intermetallic Cu<sub>6</sub>ZnBi (space group P-6m2, hexagonal) by PBEsol → volume of the conventional unit cell 108.9 Å³, number of formula units Z 1
intermetallic TiMn<sub>6</sub>Sn<sub>6</sub> (space group P6/mmm, hexagonal) by r2SCAN → unit cell volume 240.6 Å³, number of formula units Z 1, volume per atom 18.51 Å³